DFT results

| formula | space group | system | functional | result |
|---|---|---|---|---|
| Ti₂Ag | I4/mmm | - | vdW-DF3-opt1 | DOS within ~0.2 eV of E_F 0.747 states/eV per atom; ⟨v_F⟩ 3.262 10⁵ m/s |
| Ca₂MgCu₄Ga₃ | P4̄m2 | - | BLYP | DOS within ~0.2 eV of E_F 0.479 states/eV per atom |
| FeNi₄Zn₃ | P4/mmm | +2% biaxial strain in the (001) plane, other dimensions held | BEEF-vdW | DOS within ~0.2 eV of E_F 0.591 states/eV per atom; spin polarization around the Fermi energy -43.45 %; maximum local spin moment 2.859 μ_B; strain energy 7.831 meV atom⁻¹; half-trace of the in-plane stress tensor (compression negative) 5.251 GPa |
| CaPdP | P63/mmc | - | TM | DOS within ~0.2 eV of E_F 0.606 states/eV per atom |